{"compound": "LaPdCu", "space_group": "P-6m2", "method": "r2SCAN", "remark": "metallic, and in good metals electrons carry most of the heat", "Pugh's ratio B/G": 5.29, "P-wave velocity VP [km/s]": 3.61, "transverse acoustic velocity [km/s]": 1.40, "Debye-averaged speed of sound [km/s]": 1.59, "θ_Debye [K]": 170, "minimal lattice thermal conductivity (k_min) [W m-1 K-1]": 0.46}
{"compound": "monoclinic sodium trititanate (Na2Ti3O7)", "space_group": "P21/m", "method": "r2SCAN+rVV10", "compression modulus [GPa]": 108}